Calculations on NbCu₂KS₄ in Ama2 with r2SCAN+rVV10 yield a magnetic moment of 0.00 μB per formula unit. Calculations on In₃SbTe₃ in I4₁32 with r2SCAN+rVV10 yield a total magnetic moment of 0.00 μB per formula unit. Calculations on NpOSe in P4/nmm with SOGGA yield a magnetic moment per formula unit of 3.00 μB. With r2SCAN meta-GGA, we obtain for MnNiN₂ in I-42d a magnetic moment of 0.99 μB/formula unit. Calculations on V₃O₄ in I4/mmm with r2SCAN meta-GGA yield a magnetic moment of 0.00 μB/formula unit. Calculations on Mn3(AsO4)2 in C2/m with r2SCAN+U yield a total spin moment of 0.00 μB/formula unit. With TM, we obtain for Cu₈PtMn₂ in C2/m (remark: not the ground state) a total spin moment of 7.92 μB/formula unit. With r2SCAN meta-GGA, we obtain for Mn₂TiB₄ in Immm a magnetic moment of 4.60 μB per formula unit. With r2SCAN+rVV10, we obtain for germanium disulfide-II a total magnetic moment of 0.00 μB/formula unit. With r2SCAN+rVV10, we obtain for C₁₅H₁₃Cl₂CoN₅S in P-1 a magnetic moment per formula unit of 0.00 μB. With DFT-LDA, we obtain for Heusler GaMnCo₂ a net moment of 4.14 μB per formula unit. Calculations on Ni₅Ca₄P₅ in Cmcm with r2SCAN meta-GGA yield a total spin moment of 0.15 μB/formula unit. Calculations on MnCeO₃ perovskite in Pnma with DFT (PBE) yield a net moment per formula unit of 3.4 μB. Calculations on Fe₂CaAsN in Cmcm with DFT (PBEsol) yield a total magnetic moment of 0.00 μB per formula unit. Calculations on Ni₂LiSbO₄ in P4/nmm with PBE+U yield a total magnetic moment of 0.00 μB per formula unit. Calculations on TiCoCl₆ in R-3 with optB86b-vdW+SOC (remark: another spin order may be lower) yield a magnetic moment of 3.00 μB per formula unit.